Calculated properties

Within r2SCAN+U, monoclinic YVF₅ (C2/c, No. 15) is found to have a heat capacity C_v at 50 K of 31.5 J/(mol K), a heat capacity C_v at 100 K of 77.0 J/(mol K), a heat capacity C_v at 200 K of 128.1 J/(mol K), a heat capacity C_v at 298 K of 149.1 J/(mol K), a heat capacity C_v at 600 K of 167.3 J/(mol K) and a heat capacity C_v at 1000 K of 172.2 J/(mol K).
cubic Ca₂AuAs (Fm3̄m, No. 225) was studied in r2SCAN, where its heat capacity C_v at 50 K equals 46.4 J/(mol K), its heat capacity C_v at 100 K equals 76.8 J/(mol K), its heat capacity C_v at 200 K equals 92.8 J/(mol K), its heat capacity C_v at 298 K equals 96.4 J/(mol K), its heat capacity C_v at 600 K equals 98.8 J/(mol K) and its heat capacity C_v at 1000 K equals 99.6 J/(mol K).
Within r2SCAN, trigonal BaPt₂O₆ (P3̄1m, No. 162) is found to have a heat capacity C_v at 50 K of 39.6 J/(mol K), a heat capacity C_v at 100 K of 78.3 J/(mol K), a heat capacity C_v at 200 K of 135.9 J/(mol K), a heat capacity C_v at 298 K of 171.0 J/(mol K), a heat capacity C_v at 600 K of 207.9 J/(mol K) and a heat capacity C_v at 1000 K of 218.7 J/(mol K).
Within r2SCAN+U, alpha-Fe2O3 (R-3c) is found to have a heat capacity C_v at 50 K of 7.5 J/(mol K), a heat capacity C_v at 100 K of 32.0 J/(mol K), a heat capacity C_v at 200 K of 74.0 J/(mol K), a heat capacity C_v at 298 K of 95.5 J/(mol K), a heat capacity C_v at 600 K of 116.0 J/(mol K) and a heat capacity C_v at 1000 K of 121.5 J/(mol K). In the lab, it shows a heat capacity of 104.6 J/(mol K) (298 K).
CaY2O4 (Cmcm) was studied in r2SCAN, where its heat capacity C_v at 50 K equals 20.3 J/(mol K), its heat capacity C_v at 100 K equals 60.2 J/(mol K), its heat capacity C_v at 200 K equals 119.0 J/(mol K), its heat capacity C_v at 298 K equals 144.2 J/(mol K), its heat capacity C_v at 600 K equals 165.9 J/(mol K) and its heat capacity C_v at 1000 K equals 171.5 J/(mol K).
orthorhombic SrB₄O₇ (Pmn2₁, No. 31) was studied in r2SCAN, where its heat capacity C_v at 50 K equals 13 J/(mol K), its heat capacity C_v at 100 K equals 42 J/(mol K), its heat capacity C_v at 200 K equals 101 J/(mol K), its heat capacity C_v at 298 K equals 152 J/(mol K), its heat capacity C_v at 600 K equals 240 J/(mol K) and its heat capacity C_v at 1000 K equals 275 J/(mol K).
trigonal AgRuTeO₆ (P3̄1c, No. 163) was studied in r2SCAN, where its heat capacity C_v at 50 K equals 34.2 J/(mol K), its heat capacity C_v at 100 K equals 72.0 J/(mol K), its heat capacity C_v at 200 K equals 133.2 J/(mol K), its heat capacity C_v at 298 K equals 170.1 J/(mol K), its heat capacity C_v at 600 K equals 207.9 J/(mol K) and its heat capacity C_v at 1000 K equals 217.8 J/(mol K).
Within r2SCAN+rVV10, MgHgCd2Se4 (I-42m) is found to have a heat capacity C_v at 50 K of 85.6 J/(mol K), a heat capacity C_v at 100 K of 142.4 J/(mol K), a heat capacity C_v at 200 K of 180.8 J/(mol K), a heat capacity C_v at 298 K of 190.4 J/(mol K), a heat capacity C_v at 600 K of 196.8 J/(mol K) and a heat capacity C_v at 1000 K of 198.4 J/(mol K).
Within r2SCAN, CsC4O3N2H4I (P-1) is found to have a heat capacity C_v at 50 K of 76 J/(mol K), a heat capacity C_v at 100 K of 108 J/(mol K), a heat capacity C_v at 200 K of 147 J/(mol K), a heat capacity C_v at 298 K of 182 J/(mol K), a heat capacity C_v at 600 K of 260 J/(mol K) and a heat capacity C_v at 1000 K of 310 J/(mol K).
Within r2SCAN, La2Sn2O7 (Fd-3m) is found to have a heat capacity C_v at 50 K of 35 J/(mol K), a heat capacity C_v at 100 K of 95 J/(mol K), a heat capacity C_v at 200 K of 178 J/(mol K), a heat capacity C_v at 298 K of 219 J/(mol K), a heat capacity C_v at 600 K of 257 J/(mol K) and a heat capacity C_v at 1000 K of 268 J/(mol K).
tetragonal KAmSe₄ (P4/nbm, No. 125) was studied in r2SCAN+rVV10, where its heat capacity C_v at 50 K equals 69.6 J/(mol K), its heat capacity C_v at 100 K equals 115.8 J/(mol K), its heat capacity C_v at 200 K equals 139.2 J/(mol K), its heat capacity C_v at 298 K equals 144.6 J/(mol K), its heat capacity C_v at 600 K equals 148.2 J/(mol K) and its heat capacity C_v at 1000 K equals 149.4 J/(mol K).
hexagonal SrCu (P6₃/mmc, No. 194) was studied in r2SCAN+rVV10, where its heat capacity C_v at 50 K equals 24.2 J/(mol K), its heat capacity C_v at 100 K equals 40.2 J/(mol K), its heat capacity C_v at 200 K equals 47.2 J/(mol K), its heat capacity C_v at 298 K equals 48.6 J/(mol K), its heat capacity C_v at 600 K equals 49.6 J/(mol K) and its heat capacity C_v at 1000 K equals 49.8 J/(mol K).